Ag2ZnFeF7(010) [Imma] (terminated by a half-occupied layer of F, with a half-occupied layer of AgZn, a half-occupied layer of F and 2 F beneath) was studied in r2SCAN+U, where its tensile surface stress averaged over directions equals 0.4 N/m.

Within r2SCAN+rVV10, the (001) surface of In2SnSe [I-42d] (ending in half a plane of In over SnSe) is found to have a tensile surface stress averaged over directions of 0.5 N/m.

Within DFT (r2SCAN), Sr2Rh4PtB4(111) [Fmmm] (terminated by a half-occupied layer of Rh, with Sr beneath) is found to have a tensile surface stress averaged over directions of 1.6 N/m.

B2AsP(001) [P-4m2] (terminated by a half-occupied layer of As, with B beneath) was studied in DFT (r2SCAN), where its tensile surface stress averaged over directions equals 2.5 N/m.

Within DFT (r2SCAN), LaMgNi4(100) [F-43m] (terminated by a half-occupied layer of La, with 2 Ni beneath) is found to have a tensile surface stress averaged over directions of 2.4 N/m.

Within DFT (r2SCAN), SrNi2Al9(10-10) [P6/mmm] (terminated by a half-occupied layer of SrAl, with 2 Al beneath) is found to have a tensile surface stress averaged over directions of 1.4 N/m.

Within DFT (r2SCAN), SrCu2As2(103) [I4/mmm] (Cu-terminated, with As beneath) is found to have a tensile surface stress averaged over directions of 1.3 N/m.

NiPt3B2(010) [C2/m] (NiPt3B2-terminated, with NiPt3B2 beneath) was studied in DFT (r2SCAN), where its tensile surface stress averaged over directions equals 2.2 N/m.

Within DFT (r2SCAN), Zr6ON(0001) [R-3] (terminated by a half-occupied layer of O, with 3 Zr beneath) is found to have a tensile surface stress averaged over directions of 0.9 N/m.

YRhPtSi2(112) [P4/nmm] (PtSi-terminated, with Y2Rh2Si2 beneath) was studied in DFT (r2SCAN), where its tensile surface stress averaged over directions equals 2.3 N/m.

C15 EuPt2(100) (terminated by a half-occupied layer of Pt, with Eu beneath) was studied in DFT (r2SCAN), where its tensile surface stress averaged over directions equals 1.7 N/m.

Within DFT (r2SCAN), MnAu2(001) [I4/mmm] (Au-terminated, with Mn beneath) is found to have a tensile surface stress averaged over directions of 1.9 N/m.

Within DFT (r2SCAN), ZrTiN2(110) [P4/mmm] (ZrTiN2-terminated, with ZrTiN2 beneath) is found to have a tensile surface stress averaged over directions of 3.3 N/m.

Mn8N(101) [I4/mmm] (terminated by a half-occupied layer of N, with 3 Mn beneath) was studied in DFT (r2SCAN), where its tensile surface stress averaged over directions equals 0.8 N/m.

AuSn3Se2(101) [I4/mmm] (terminated by a half-occupied layer of Sn, with Se, Sn and Au beneath) was studied in r2SCAN+rVV10, where its tensile surface stress averaged over directions equals 0.3 N/m.

The (100) surface of Bi2OS2 [Cmc21] (ending in Bi2OS2 over Bi2OS2) was studied in DFT (r2SCAN), where its tensile surface stress averaged over directions equals -0.2 N/m.

The (10-10) surface of Ti6Sn2O [P-3m1] (ending in TiSn over 2 Ti) was studied in DFT (r2SCAN), where its tensile surface stress averaged over directions equals 2.2 N/m.

The (10-11) surface of YbMg2Sb2 [P-3m1] (ending in Mg over Sb) was studied in r2SCAN+rVV10, where its tensile surface stress averaged over directions equals 0.4 N/m.

Within DFT (r2SCAN), LaIn3(110) [Pm-3m] (terminated by a half-occupied layer of In, with LaIn beneath) is found to have a tensile surface stress averaged over directions of 0.4 N/m.

GdV2Al20(110) [Fd-3m] (terminated by a half-occupied layer of VAl, with 2 Al beneath) was studied in DFT (r2SCAN), where its tensile surface stress averaged over directions equals 2.4 N/m.

ScHf6N8(110) [Fm-3m] (terminated by a half-occupied layer of Hf4N4, with ScHf2N4 beneath) was studied in DFT (r2SCAN), where its tensile surface stress averaged over directions equals -0.5 N/m.

Within DFT (r2SCAN), double perovskite Ba2CaIrO6(111) (terminated by a half-occupied layer of Ca, with Ba beneath) is found to have a tensile surface stress averaged over directions of 0.8 N/m.

Within DFT (r2SCAN), Co3Ga4(01-12) [R-3m] (terminated by a half-occupied layer of Co, with 2 Ga beneath) is found to have a tensile surface stress averaged over directions of 1.4 N/m.

MgHfZn4(10-10) [P6/mmm] (terminated by 2 Zn, with MgHf beneath) was studied in DFT (r2SCAN), where its tensile surface stress averaged over directions equals 1.6 N/m.